Q: What does r²SCAN+U give for Mn3NbO8 [No. 9]?
A: The θCW is 33 K.

Task: estimate the r²SCAN+U result for SnW(PO4)2 [No. 12].
Answer: θCW -37 K